Pb3CdSeTe3 (Amm2) was studied in HISS, where its unit cell volume (16 atoms) equals 531.3 Å³.